DFT results

Formula & Symmetry & System & Functional & Remark & Result \\
\hline
MgAgAs-type ErPtSb(3 1 1) & - & half a layer of Er termination above Sb, from the bulk band edges & r²SCAN & 4f levels left out & surface electron affinity (EA) 2.84 eV \\
triclinic Pb₁₆HgZr₁₅O₄₈ & No. 1 & - & HSE06 & - & density ρ 8.03 g/cc; decomposition energy ΔEd (compound minus competing phases) 85 meV per atom \\
monoclinic Bi₂SiO₅ (bismuth metasilicate) & No. 15 & - & r²SCAN & - & m*_DOS (electrons) 1.6 m_0; NC (300 K) 5.2e+19 cm^-3; energy separation to the next conduction band 0.28 eV; hole effective mass 5.5 m_0; DOS effective mass m*_DOS (holes) 9.3 m_0; VB effective density of states at 300 K 7.1e+20 cm^-3 \\
rhombohedral KLi₂LaI₆ & No. 146 & - & PBEsol+D3(BJ) & doubtful: it includes the strain energy of another functional's geometry & E_form -1.69 eV per atom \\
orthorhombic Na₃NbS₂Se₂ & No. 42 & - & HSE06 & - & E_form -1.15 eV per atom \\
CaYbNi4Ge2 & P-6m2 & - & r²SCAN & - & spectral width of the hyperbolic regime 0.00 eV; average imaginary part of the interband relative permittivity (800–2500 nm) 21 \\
trigonal Sb₂Te(0001) on top of trigonal CaMg₂As₂(0001) & - & - & r2SCAN+rVV10 & - & smallest cross-interface atomic separation 2.94 Å; interface dipole potential 0.48 eV \\
orthorhombic Ga₃BO₆ & No. 62 & temperature: 300 & Boltzmann equation in the hybrid HSE06 & - & orientationally averaged κph at T = 300 K from the BTE with HSE06 force constants 4.65 W/m·K; phonon thermal conductivity κph at 300 K in the direction of poorest heat conduction, calculated with HSE06 4.15 W/m·K; κL,max/κL,min at 300 K (HSE06, BTE) 1.27; mean relative phonon linewidth at 300 K (BTE, HSE06) 2.07 %; off-diagonal fraction κOD/κL at 300 K from phonon Boltzmann transport at the HSE06 level 12.14 % \\
rhombohedral CdZn₅Se₃S₃ & No. 146 & 1 + 1 superlattice & LDA (VWN) & - & effective mass of electrons 0.11 m_0 \\
monoclinic CsS₂IO₈ & No. 12 & - & r²SCAN & - & calculated energy gap 3.07 eV \\
CaZrO₃(001) with an Ir(111) overlayer & - & - & r2SCAN+rVV10 & - & interfacial separation 2.00 Å \\
LiEuO2 & Pnma & - & r²SCAN & - & mh* (∥ b) 1.1 m_0; hole eff. mass (a direction) 2.8 m_0; hole effective mass along c 5.8 m_0 \\
monoclinic ordered MnSe₁.₅S₀.₅ & No. 6 & - & r2SCAN+rVV10 & - & calculated energy gap 0.00 eV \\
Nb(110) on WO3(001) (monoclinic tungsten trioxide structure) & - & - & r2SCAN+rVV10 with HSE06 band edges & - & Ec − EF at the interface 0.17 eV \\
orthorhombic Ba₂ZnGa₅ & No. 63 & - & r²SCAN & - & Drude plasma energy ħΩ_p 2.34 eV; r.m.s. Fermi speed 4.45 ×10⁵ m/s; ρ0 × λ 42.5 ×10⁻¹⁶ Ω m²; minimum plasma energy ħω_p 1.57 eV; ħω_p (max) 3.14 eV; resistivity–mean free path product along the best axis 24.9 ×10⁻¹⁶ Ω m² \\
cubic Y₄C₃(1 0 0) & No. 220 & half a layer of C termination above 2 Y, from the bulk band edges & r²SCAN & - & surface electron affinity (EA) 2.40 eV \\